Crystal	Space group	Functional	Result
LiSr3PtO6	R-3c	r2SCAN	unsigned on-site spin magnetic moment (Pt, w/ SOC) 0.19 μ_B; total spin mag. moment incl. SO coupling 0.56 μB per formula unit
Co3MnU2Si4	P-4m2	r2SCAN	unsigned on-site spin magnetic moment (U, w/ SOC) 1.55 μ_B; unsigned on-site spin magnetic moment (Mn, w/ SOC) 2.91 μ_B; total spin mag. moment incl. SO coupling 2.52 μB per formula unit
AmTh3O8	R-3m	r2SCAN	unsigned on-site spin magnetic moment (Am, w/ SOC) 4.47 μ_B
MnCoTlCl6	P1	r²SCAN+U+rVV10	unsigned on-site spin magnetic moment (Co, w/ SOC) 2.65 μ_B; unsigned on-site spin magnetic moment (Mn, w/ SOC) 3.86 μ_B; total spin mag. moment incl. SO coupling 1.00 μB per formula unit
Mn2PtBr8	C2/m	r²SCAN+U+rVV10	unsigned on-site spin magnetic moment (Mn, w/ SOC) 4.38 μ_B
AmFeLaKO6	F-43m	r²SCAN+U	unsigned on-site spin magnetic moment (Fe, w/ SOC) 3.86 μ_B; unsigned on-site spin magnetic moment (Am, w/ SOC) 3.90 μ_B; total spin mag. moment incl. SO coupling 8.84 μB per formula unit
PuF4	Fmmm	r²SCAN+rVV10	unsigned on-site spin magnetic moment (Pu, w/ SOC) 3.36 μ_B
U2CeLi6N6	P-3	r2SCAN	unsigned on-site spin magnetic moment (Ce, w/ SOC) 0.83 μ_B; unsigned on-site spin magnetic moment (U, w/ SOC) 1.18 μ_B; total spin mag. moment incl. SO coupling 3.74 μB per formula unit
FeHgCs2Br6	I4/mmm	r²SCAN+U+rVV10	unsigned on-site spin magnetic moment (Fe, w/ SOC) 3.59 μ_B; total spin mag. moment incl. SO coupling 4.00 μB per formula unit
CuIr9Fe2	P4/mmm	r2SCAN	unsigned on-site spin magnetic moment (Fe, w/ SOC) 3.17 μ_B
Al2IrMn	I4/mmm	r2SCAN	unsigned on-site spin magnetic moment (Mn, w/ SOC) 3.34 μ_B
PdTlF3	Pm-3m	r2SCAN	unsigned on-site spin magnetic moment (Pd, w/ SOC) 1.22 μ_B
SnHfFe2	Fm-3m	r2SCAN	unsigned on-site spin magnetic moment (Fe, w/ SOC) 2.15 μ_B
VMnIrGa	I-4m2	r2SCAN	unsigned on-site spin magnetic moment (V, w/ SOC) 1.45 μ_B; unsigned on-site spin magnetic moment (Mn, w/ SOC) 3.24 μ_B; unsigned on-site spin magnetic moment (Ir, w/ SOC) 0.17 μ_B; total spin mag. moment incl. SO coupling 1.80 μB per formula unit
BiPuCl6	R-3	r²SCAN+rVV10	unsigned on-site spin magnetic moment (Pu, w/ SOC) 4.53 μ_B; total spin mag. moment incl. SO coupling 4.84 μB per formula unit
Al8Ir2W	Immm	r2SCAN	unsigned on-site spin magnetic moment (W, w/ SOC) 0.34 μ_B